Calculated properties

With PET-MAD, harmonic (on a structure that the potential relaxed and DFT didn't), we obtain for rhombohedral rubidium beryllium fluoride (RbBe2F5) (space group #146) an ω_upper/ω_lower of the lowest phonon gap (MLIP, 1 if none) of 1.08, a vibrational zero-point energy calculated with a machine learning force field of 71.6 meV atom⁻¹, a S_vib (298 K, MLIP) of 185.6 J/(mol K) and a harmonic vibrational heat capacity at T = 298 K using a machine-learning force field (MLFF) of 146.4 J/(mol K).

Measurements on TaN (phase not stated) find a standard entropy of 41.8 J/(mol K) (single crystal, 298 K). Calculations on ε-tantalum(III) nitride (TaN) (space group #189) with PBEsol, harmonic yield a PBEsol first phonon gap edge ratio (upper/lower, 1 if gapless) of 2.17, a PBEsol zero-point energy of 74.5 meV atom⁻¹ and a PBEsol vibrational entropy S_vib at 298 K of 36.0 J/(mol K).

Calculations on tetragonal aluminum gallium nitride (Al2GaN3) (space group #139) with DFT-PBEsol yield a minimum optical phonon frequency ω_min at the Γ point (imaginary modes negative) of 202.9 cm-1, a CTE ∥ c at room temperature of 8.510 10⁻⁶/K, a heat capacity at constant pressure (300 K) of 106.98 J/(mol K) and an entropy at 298.15 K of 80.46 J/(mol K).

With PET-OMAD-S (machine-learned potential), we obtain for NiAs-type SnPt (space group #194) (under 4 GPa pressure) an entropy at 298.15 K of 80.38 J/(mol K).

Experiment gives MgS (Fm-3m) at ambient pressure a heat capacity of 45.6 J/(mol K) (298 K). Experiment gives MgS (cubic, Fm-3m) at ambient pressure a linear thermal expansion coefficient of 14.6 10⁻⁶/K and a standard entropy of 50.3 J/(mol K) (298 K). With DFT-PBEsol, we obtain for rock-salt magnesium monosulfide (MgS) (under 5 GPa pressure) a mean linear thermal expansivity at room temperature of 11.16 10⁻⁶/K, a mean Gruneisen parameter ⟨γ⟩ (300 K) of 1.488, a heat capacity at constant pressure (300 K) of 44.72 J/(mol K) and an entropy at 298.15 K of 46.60 J/(mol K).

With PET-MAD, harmonic (on a structure that the potential relaxed and DFT didn't), we obtain for rhombohedral Li-Ba-Pd compound Li7Ba2Pd (space group #160) (element: Ba) an ω_upper/ω_lower of the lowest phonon gap (MLIP, 1 if none) of 1, a vibrational zero-point energy calculated with a machine learning force field of 34.6 meV atom⁻¹, a S_vib (298 K, MLIP) of 349 J/(mol K), a harmonic vibrational heat capacity at T = 298 K using a machine-learning force field (MLFF) of 229 J/(mol K), an average vibrational frequency of Ba from a machine-learning potential of 59 cm-1 and a single-axis rms vibrational amplitude of barium at 298 K with a machine learning interatomic potential of 0.162 Å.

With a learned potential, harmonic, at constant volume, on a structure that the potential relaxed and DFT didn't, we obtain for CsNa5S3 (space group P-3m1) a harmonic vibrational heat capacity at T = 298 K using a machine-learning force field (MLFF) of 212.4 J/(mol K).

With a learned potential, harmonic, at constant volume, on a structure that the potential relaxed and DFT didn't, we obtain for tetragonal triberyllium diphosphide (Be3P2) (space group #137) a harmonic vibrational heat capacity at T = 298 K using a machine-learning force field (MLFF) of 93.0 J/(mol K).

Calculations on cubic tantalum osmium antimonide (TaOsSb) (space group #216) with a learned potential, quasi-harmonic to first order, at constant pressure, on a structure that the potential relaxed and DFT didn't yield a Cp at room temperature (MLIP) of 71.4 J/(mol K).

Calculations on tetragonal strontium nickel silicide (SrNiSi3) (space group #107) (element: Ni) with r²SCAN, harmonic, at constant volume yield a constant-volume heat capacity at 298 K (r2SCAN, harmonic approximation) of 112.5 J/(mol K).

Calculations on ZnCo2S4 (space group Fd-3m) with r²SCAN, harmonic yield a first phonon band gap edge ratio from r2SCAN (upper/lower, 1 when there is no gap) of 1, a zero-point energy (r2SCAN) of 51.2 meV atom⁻¹ and a lattice vibrational entropy (r2SCAN, T = 298 K) of 153.3 J/(mol K).

Experiment gives Pd3Y (Pm-3m) a Sommerfeld coefficient of 3.5 mJ/(mol K²). With PBEsol with the coupling to phonons, we obtain for L12 Pd3Y a γ of 6.98 mJ/(mol K²).

Calculations on TbTl9 (space group Cmmm) with PBEsol, harmonic, at constant volume yield a harmonic Cv(298 K) from PBEsol of 248 J/(mol K).

Calculations on rhombohedral ordered In0.25Al0.75As (space group #160) with DFT-PBEsol yield a minimum optical phonon frequency ω_min at the Γ point (imaginary modes negative) of 41.25 cm-1, a mean linear thermal expansivity at room temperature of 4.416 10⁻⁶/K, a mean Gruneisen parameter ⟨γ⟩ (300 K) of 0.576, a heat capacity at constant pressure (300 K) of 45.26 J/(mol K) and an entropy at 298.15 K of 60.66 J/(mol K).

Calculations on tetragonal V-Pt compound V2Pt3 (space group #139) (element: Pt) with PET-OMat, harmonic (on a structure that the potential relaxed and DFT didn't) yield an ω_upper/ω_lower of the lowest phonon gap (MLIP, 1 if none) of 1, a vibrational zero-point energy calculated with a machine learning force field of 29.7 meV atom⁻¹, a S_vib (298 K, MLIP) of 170.0 J/(mol K), a harmonic vibrational heat capacity at T = 298 K using a machine-learning force field (MLFF) of 118.0 J/(mol K), an average vibrational frequency of Pt from a machine-learning potential of 125 cm-1 and a single-axis rms vibrational amplitude of platinum at 298 K with a machine learning interatomic potential of 0.059 Å.

Calculations on cubic cesium silver lutetium chloride (Cs2AgLuCl6) (space group #225) with PBEsol, harmonic yield a PBEsol vibrational entropy S_vib at 298 K of 481 J/(mol K), a lowest phonon frequency at cell-doubling q-points (PBEsol, negative if imaginary) of 27 cm-1, a GGA-PBEsol frequency of the top Gamma-point phonon excluding the LO shift of 297 cm-1, a centroid of the PBEsol phonon density of states of 106 cm-1, a PBEsol zero-point energy of 19.8 meV atom⁻¹ and a PBEsol first phonon gap edge ratio (upper/lower, 1 if gapless) of 1.14.